crystal; symmetry; case; theory; d ln ρe-ph/dT at T = 300 K (r2SCAN, SOC-corrected where applicable) [% per K]
IrSn intermetallic; P6̄2m; spin-orbit: if heavy; Ziman's formula (on r2SCAN's electron-phonon coupling, with PBEsol's spin-orbit correction); 0.349